Compound, Symmetry, System, Method, Result
V12O29 (vanadium oxide), "C2/m, monoclinic", "(601) facet, top layer O, then VO (out of VO3), O (out of VO), half a layer of O, VO, 4 O (out of 7 O), V, half a layer of O, V (out of VO) and V", r2SCAN, work function φ 6.35 eV
GaAlS2Se, "Cm, monoclinic", -0.5% biaxial strain in the (100) plane, GW (G₀W₀@HSE06), computed min. direct gap 3.689 eV